First-principles data

Compound; Space group; Method; Result
C18H18N2S2; No. 9; r2SCAN+rVV10; "mean Bader atomic volume of carbon 10.6 Å3; mean Bader atomic volume of hydrogen 6.4 Å3; mean Bader atomic volume of nitrogen 14.0 Å3; mean Bader atomic volume of sulfur 27.7 Å3"
Ta2VS6; No. 12; r2SCAN+rVV10; "mean Bader atomic volume of tantalum 11.8 Å3; mean Bader atomic volume of vanadium 9.6 Å3; mean Bader atomic volume of sulfur 24.5 Å3"
SrAuCd; No. 62; DFT-r2SCAN; "mean Bader atomic volume of strontium 19.9 Å3; mean Bader atomic volume of gold 32.9 Å3; mean Bader atomic volume of cadmium 25.4 Å3"
Ca5MgCl12; C2/m; r2SCAN+rVV10; "mean Bader atomic volume of calcium 13.1 Å3; mean Bader atomic volume of magnesium 5.7 Å3; mean Bader atomic volume of chlorine 33.5 Å3"
Tl2SrThCl8; No. 47; r2SCAN+rVV10; "mean Bader atomic volume of thallium 30.1 Å3; mean Bader atomic volume of strontium 19.2 Å3; mean Bader atomic volume of thorium 19.8 Å3; mean Bader atomic volume of chlorine 30.3 Å3"
HfPd6Ge; No. 65; DFT-r2SCAN; "mean Bader atomic volume of hafnium 12.2 Å3; mean Bader atomic volume of palladium 16.1 Å3; mean Bader atomic volume of germanium 13.9 Å3"
Ba3PbBr8; No. 139; r2SCAN+rVV10; "mean Bader atomic volume of barium 27.4 Å3; mean Bader atomic volume of lead 25.6 Å3; mean Bader atomic volume of bromine 38.7 Å3"
In4As3Se; I-42m; r2SCAN+rVV10; "mean Bader atomic volume of indium 24.9 Å3; mean Bader atomic volume of arsenic 33.8 Å3; mean Bader atomic volume of selenium 35.4 Å3"
Ba7Al4Sn9; No. 42; DFT-r2SCAN; "mean Bader atomic volume of barium 31.1 Å3; mean Bader atomic volume of aluminum 18.9 Å3; mean Bader atomic volume of tin 43.9 Å3"
CaZrIr4; No. 216; DFT-r2SCAN; "mean Bader atomic volume of calcium 11.4 Å3; mean Bader atomic volume of zirconium 14.1 Å3; mean Bader atomic volume of iridium 19.4 Å3"
Ba2AuIn2; No. 38; DFT-r2SCAN; "mean Bader atomic volume of barium 29.5 Å3; mean Bader atomic volume of gold 33.9 Å3; mean Bader atomic volume of indium 37.8 Å3"
Sr2Pd3Sn4Bi; No. 115; DFT-r2SCAN; "mean Bader atomic volume of strontium 20.4 Å3; mean Bader atomic volume of palladium 25.2 Å3; mean Bader atomic volume of tin 26.4 Å3; mean Bader atomic volume of bismuth 30.3 Å3"
FeRu5Ga4; P4/mmm; DFT-r2SCAN; "mean Bader atomic volume of iron 10.0 Å3; mean Bader atomic volume of ruthenium 16.1 Å3; mean Bader atomic volume of gallium 10.8 Å3"
SrMg2Au3; Cmcm; DFT-r2SCAN; "mean Bader atomic volume of strontium 20.7 Å3; mean Bader atomic volume of magnesium 6.4 Å3; mean Bader atomic volume of gold 34.4 Å3"
Hf2Mo4Ga3C3; No. 15; DFT-r2SCAN; "mean Bader atomic volume of hafnium 13.4 Å3; mean Bader atomic volume of molybdenum 14.1 Å3; mean Bader atomic volume of gallium 18.0 Å3; mean Bader atomic volume of carbon 10.3 Å3"
La2YAg; No. 44; DFT-r2SCAN; "mean Bader atomic volume of lanthanum 31.8 Å3; mean Bader atomic volume of yttrium 26.5 Å3; mean Bader atomic volume of silver 34.6 Å3"
Ca2NiZn4Ga3; P-4m2; DFT-r2SCAN; "mean Bader atomic volume of calcium 14.2 Å3; mean Bader atomic volume of nickel 17.5 Å3; mean Bader atomic volume of zinc 18.1 Å3; mean Bader atomic volume of gallium 21.1 Å3"
NiCuZnAl; No. 99; DFT-r2SCAN; "mean Bader atomic volume of nickel 15.5 Å3; mean Bader atomic volume of copper 14.8 Å3; mean Bader atomic volume of zinc 11.9 Å3; mean Bader atomic volume of aluminum 6.4 Å3"
Sr5Zn4; No. 12; DFT-r2SCAN; "mean Bader atomic volume of strontium 26.8 Å3; mean Bader atomic volume of zinc 43.8 Å3"
Nb2Mo8Mn; No. 12; DFT-r2SCAN; "mean Bader atomic volume of niobium 14.9 Å3; mean Bader atomic volume of molybdenum 16.5 Å3; mean Bader atomic volume of manganese 12.5 Å3"
Al4SnS7; No. 31; DFT-r2SCAN; "mean Bader atomic volume of aluminum 5.2 Å3; mean Bader atomic volume of tin 31.0 Å3; mean Bader atomic volume of sulfur 33.4 Å3"
MnGe; No. 194; DFT-r2SCAN; "mean Bader atomic volume of manganese 12.3 Å3; mean Bader atomic volume of germanium 20.3 Å3"
C17H12Cl4N2O4; No. 2; r2SCAN+rVV10; "mean Bader atomic volume of carbon 9.9 Å3; mean Bader atomic volume of hydrogen 5.1 Å3; mean Bader atomic volume of oxygen 17.2 Å3; mean Bader atomic volume of nitrogen 13.1 Å3; mean Bader atomic volume of chlorine 29.5 Å3"
InSb2S4I; No. 12; r2SCAN+rVV10; "mean Bader atomic volume of indium 15.1 Å3; mean Bader atomic volume of antimony 21.5 Å3; mean Bader atomic volume of sulfur 26.3 Å3; mean Bader atomic volume of iodine 40.2 Å3"
C24H22N4O6; No. 2; r2SCAN+rVV10; "mean Bader atomic volume of carbon 9.9 Å3; mean Bader atomic volume of hydrogen 4.7 Å3; mean Bader atomic volume of oxygen 17.1 Å3; mean Bader atomic volume of nitrogen 13.2 Å3"
Ag2ReCl6; No. 148; r2SCAN+rVV10; "mean Bader atomic volume of silver 20.4 Å3; mean Bader atomic volume of rhenium 13.2 Å3; mean Bader atomic volume of chlorine 24.7 Å3"
V5Al8; No. 42; DFT-r2SCAN; "mean Bader atomic volume of vanadium 14.0 Å3; mean Bader atomic volume of aluminum 15.8 Å3"
KGaO2; No. 61; DFT-r2SCAN; "mean Bader atomic volume of potassium 18.5 Å3; mean Bader atomic volume of gallium 8.9 Å3; mean Bader atomic volume of oxygen 16.4 Å3"
Sr3BiMnO6; No. 14; r2SCAN+U; "mean Bader atomic volume of strontium 16.6 Å3; mean Bader atomic volume of bismuth 22.3 Å3; mean Bader atomic volume of manganese 7.8 Å3; mean Bader atomic volume of oxygen 14.7 Å3"
LiTl2PbBr5; Cmc21; r2SCAN+rVV10; "mean Bader atomic volume of lithium 3.9 Å3; mean Bader atomic volume of thallium 31.0 Å3; mean Bader atomic volume of lead 25.2 Å3; mean Bader atomic volume of bromine 37.9 Å3"
HfTi2Ni9; No. 123; DFT-r2SCAN; "mean Bader atomic volume of hafnium 11.8 Å3; mean Bader atomic volume of titanium 8.9 Å3; mean Bader atomic volume of nickel 12.5 Å3"
Hf2V3Fe; No. 194; DFT-r2SCAN; "mean Bader atomic volume of hafnium 15.8 Å3; mean Bader atomic volume of vanadium 14.8 Å3; mean Bader atomic volume of iron 18.5 Å3"